monoclinic Au2O16S4Y [C2/m], calculated at 300 K / r2SCAN / median free path ℓ of the phonons that carry heat: 13 nm / median phonon group velocity (heat-carrying modes): 2.3 km/s / median heat-carrier lifetime: 5.6 ps
orthorhombic AsRhV [Pnma], calculated at 600 K / r2SCAN / median free path ℓ of the phonons that carry heat: 16 nm / median phonon group velocity (heat-carrying modes): 2.9 km/s / median heat-carrier lifetime: 5.0 ps